{"compound": "tetragonal Sc9MgIn2", "space_group": "P4/mmm", "method": "r2SCAN", "resistivity times mean free path along worst axis [×10⁻¹⁶ Ω m²]": 33.2, "spin polarisation of current [%]": 18}